- IrCu5Al6 (space group #71): DFT (r2SCAN) volume 13.0 Å³/atom
- PtAu2ZrO5 (space group #62): r2SCAN+rVV10 density 10.69 g/cm³, energy above competing phases 76 meV/atom, cohesive energy 5.22 eV/atom
- langasite-type La3Ga5ZrO14: DFT (r2SCAN) mean phonon frequency (La) 125 cm-1, mean phonon frequency (Ga) 249 cm-1, mean phonon frequency (Zr) 230 cm-1, mean phonon frequency (O) 430 cm-1
- UPd2Al3 (space group #191), neutral aluminum vacancy (VAl), 36-atom cell, from the pure elements: SevenNet-0 (machine-learned potential) (remark: not the ground state) formation energy 1.53 eV
- Ac6AsP5 (space group #12): r2SCAN+rVV10 energy above hull 1 meV/atom, cohesive energy 5.40 eV/atom, density 7.01 g/cm³, formation energy with spin-orbit coupling -1.748 eV/atom
- CaSc4Ag5 (space group #123): DFT (r2SCAN) (remark: metallic, and in good metals electrons carry most of the heat) bulk over shear modulus 2.46, longitudinal sound speed 4.37 km/s, transverse sound speed 2.25 km/s, mean sound speed 2.51 km/s, Debye temperature 272 K, minimum lattice thermal conductivity 0.65 W/(m K)
- K3YAc2S6 (space group #12): hybrid DFT (HSE06) calculated band gap 3.62 eV
- ordered Sb2Se0.75S2.25 (01-1) (space group #2), 2 S termination above Se: r2SCAN+rVV10 filled surface states above valence top 0.12 eV, tensile surface stress averaged over directions 0.2 N/m
- Hg2Mn3O8 (space group #12): r2SCAN+U sizes of spin moments (with spin-orbit coupling, Mn) 2.64 μB
- KFeHfS3 (space group P21/m): DFT (r2SCAN) electron mass (along b) 0.36 m_e, electron mass (at 17° from the normal to the bc plane) 1.4 m_e, electron mass (at 17° from c) 2.6 m_e
- Cr3AlB4 (space group #47): DFT (r2SCAN) (remark: metallic, and in good metals electrons carry most of the heat) bulk over shear modulus 1.15, longitudinal sound speed 9.46 km/s, transverse sound speed 6.00 km/s, mean sound speed 6.60 km/s, Debye temperature 955 K, minimum lattice thermal conductivity 2.8 W/(m K)
- TcC3O3Cl (space group #217): r2SCAN+rVV10 mean Bader charge (Tc) 1.20 e, mean Bader charge (C) 0.98 e, mean Bader charge (O) -1.18 e, mean Bader charge (Cl) -0.61 e
- Ba3In7Ga4 (space group #12): DFT (r2SCAN) electrons per atom (filled shells, Ga 4s) 1.3, band centre from the Fermi level (filled shells, Ga 4s) -6.00 eV, electrons per atom (filled shells, Ga 4p) 2.3, band centre from the Fermi level (filled shells, Ga 4p) -2.64 eV
- Mg2ZnBN3 (space group #194), -2.25% biaxial strain in the (0001) plane, other dimensions held: hybrid DFT (HSE06) mean electron effective mass 0.29 m_e
- Ruddlesden-Popper Ca3Ti2O7: DFT (r2SCAN) electron Frohlich coupling 2.77, electron polaron binding 237 meV, mean longitudinal polar phonon 82 meV
- ordered Cs0.5K1.5AgAs (space group #6): r2SCAN+rVV10 mean electron effective mass 0.36 m_e
- K2TiP2 (space group #72): r2SCAN + SOC valence spin splitting 0.00 meV, valence spin splitting coefficient α 0.00 eV Å, conduction spin splitting 0.00 meV, conduction spin splitting coefficient α 0.00 eV Å
- Ti3Ni4Ga (space group #123): DFT (r2SCAN) reflectance (450 nm) 50 %, reflectance (550 nm) 47 %, reflectance (633 nm) 43 %, reflectance (650 nm) 42 %
- amorphous Si3N4, Ag on Si's site, mean over sites: hybrid DFT (HSE06) (remark: this method missed its lab check in oxides; a learned potential made the glass) vertical level above valence band (charge -3 to -2) 1.83 eV, vertical level below conduction band (charge -3 to -2) 2.44 eV
- cubic sodium chloride (100) with a hexagonal nickel arsenide (10-10) overlayer: r2SCAN+rVV10 shortest distance across 3.16 Å, interface dipole 0.248 eV
- CsTmZnTe3 (space group #63), magnesium on the thulium site (MgTm), in the growth that favours it most: r2SCAN+rVV10 with HSE06 band edges (remark: further charges may be stable) formation energy with Fermi level in mid gap -0.18 eV
- ordered CdGeAs1.5P0.5 (space group #5), at 600 K: r2SCAN+rVV10 lattice thermal conductivity 3.2 W/(m K), isotopically pure lattice thermal conductivity 3.2 W/(m K), lattice thermal conductivity in 100 nm grains 1.7 W/(m K), lattice thermal diffusivity 1.9 mm²/s, isochoric heat capacity 1.68 MJ/(m³ K), heat capacity weighted anharmonic linewidth percent of frequency 2.9
- Sc3Co2IrSn3 (space group #189): DFT (r2SCAN) bulk modulus 109 GPa
- Sr3ErRhO6 (space group #167), at 600 K: DFT (r2SCAN) frequency below which heat is carried (50%) 66 cm-1, frequency below which heat is carried (90%) 177 cm-1
- lapieite (CuNiSbS3): strained cells' stresses (r2SCAN+rVV10) longitudinal modulus, as AMSET was given it 99 GPa
- Rb2BiSbO4 (space group #5): DFT (r2SCAN) electron density of states mass 1.0 m_e, effective density of conduction states at 300 K 2.6e+19 per cm³, distance to the next conduction band 1.19 eV, hole mass 2.4 m_e, hole density of states mass 3.6 m_e, effective density of valence states at 300 K 1.7e+20 per cm³
- CaCN2 (space group R-3m), neutral Ca vacancy, Ca-rich: DFT (r2SCAN) formation energy 8.23 eV
- Ni2PtAg3Bi6 (space group #148), +1% biaxial strain in the (0001) plane, other dimensions held: WC density of states within about 0.4 eV of the Fermi level 0.421 states/eV per atom
- BaMgAl2Si (space group #44): DFT (r2SCAN) mean Bader charge (Ba) 1.15 e, mean Bader charge (Mg) 1.45 e, mean Bader charge (Al) -0.17 e, mean Bader charge (Si) -2.27 e
- Zr2Zn (space group I4/mcm): DFT (r2SCAN) field gradient Vzz (Zr) 7.45 ×10²¹ V/m², field gradient's asymmetry (Zr) 0.84, quadrupole coupling size (Zr) 31.7 MHz, highest NQR line (Zr) 8.60 MHz, field gradient Vzz (Zn) 4.32 ×10²¹ V/m², field gradient's asymmetry (Zn) 0.00
- ZnMn(SeO4)2 (space group #119): r2SCAN+U distance to the next valence band of its spin 0.08 eV
- MnFeO(BO3) (space group Pnma): r2SCAN+U elastic constant (C44) 41.3 GPa, elastic constant (C55) 82.8 GPa, elastic constant (C66) 39.9 GPa